{"formula": "TaNiGe", "sg": "Pnma", "case": "(001) surface, ending in Ni over Ge", "xc": "r²SCAN", "γ_surf [J/m^2]": 2.4}
{"formula": "Al(111)/AuSn(0001) junction", "xc": "r2SCAN+rVV10", "minimum distance across the interface d_min [Å]": 2.48}
{"formula": "Sc2Pd5Pt", "sg": "Pbam, no. 55", "xc": "r²SCAN", "reflectivity for light of wavelength 450 nm [%]": 69, "reflectivity for light of wavelength 550 nm [%]": 60, "reflectivity for light of wavelength 633 nm [%]": 54, "reflectivity for light of wavelength 650 nm [%]": 52}
{"formula": "I4/m Zr5Te4(100) on F-43m ZnTe(110)", "xc": "r2SCAN+rVV10 with HSE06 band edges", "remark": "this method failed a lab check: a barrier's change between two metals on one substrate", "φ_Bn [eV]": 0.789, "φ_Bp [eV]": 1.24}